Simulation summary

Crystal  Space group  Theory  Sc 3d PDOS at EF (states/eV/Sc atom)  Hf 5d PDOS at EF (states/eV/Hf atom)  N 2p PDOS at EF (states/eV/N atom)
ScHfN2  P4/mmm  r²SCAN  0.31  0.36  0.071